Simulation summary

| Compound | Symmetry | Theory | Result |
|---|---|---|---|
| Sr2ZnN2 | I4/mmm | r²SCAN+rVV10 | volume of the unit cell (Z = 2) 187.3 Å³ |
| orthorhombic CuPN2 | No. 43 | DFT (r2SCAN) | volume of the unit cell (32 atoms) 305.3 Å³ |
| orthorhombic PbAs2S4 | No. 62 | PET-MAD-S 1.6 (machine-learned potential) | volume of the unit cell 668.3 Å³; number of formula units Z 4 |
| tetragonal AuCoTaMg | No. 99 | PET-OMat-S (machine-learned potential) | volume of the unit cell 65.61 Å³; number of formula units Z 1 |
| trigonal Ba3Se2Te | No. 164 | DFT-PBEsol | volume of the unit cell 223.4 Å³; number of atoms in the cell 6; volume per atom 37.24 Å³ |
| hexagonal BeTiSi | No. 187 | DFT-PBE | volume of the unit cell (3 atoms) 38.19 Å³ |
| monoclinic NbAsP | No. 8 | SevenNet-0 (machine-learned potential) | volume of the unit cell 423.4 Å³; number of atoms in the cell 24 |
| rhombohedral Ru2N | No. 166 | DFT (LDA) | volume of the unit cell (hexagonal axes) 95.65 Å³; number of formula units Z 3; volume per atom 10.63 Å³ |
| trigonal V2NbTa3C6 | No. 156 | TPSS | volume of the unit cell 126.5 Å³; number of atoms in the cell 12; volume per atom 10.54 Å³ |
| tetragonal GaCuNi2 | No. 139 | DFT-PBEsol | volume of the unit cell (8 atoms) 89.84 Å³ |
| NbTi3O8 | P2/m | PET-OMAD-S (machine-learned potential) | volume of the unit cell 128.0 Å³; number of formula units Z 1 |
| hexagonal FeTlO3 | No. 194 | DFT (r2SCAN) | volume of the unit cell 125.0 Å³; number of formula units Z 2 |